La₄Sb₃Te (P2/c) by r2SCAN+rVV10 -> unscreened plasma frequency 3.12 eV, rms Fermi velocity ⟨v_F²⟩^(1/2) 6.62 ×10⁵ m/s, ρ·λ 34.1 ×10⁻¹⁶ Ω m², minimum plasma frequency 3.01 eV, plasma frequency along the direction where it is highest 3.18 eV, ρ × λ (best axis) 32.9 ×10⁻¹⁶ Ω m²